Computed values

Sn2Ni4Y3 in C2/m was studied in DFT (r2SCAN), where its calculated band gap with spin-orbit coupling equals 0.00 eV.